{"compound": "Sc6As3TeSe2", "space_group": "C2/m", "method": "SevenNet-0 (machine-learned potential)", "unit-cell volume (Z = 2) [Å³]": 517.0, "volume per atom [Å³]": 21.54}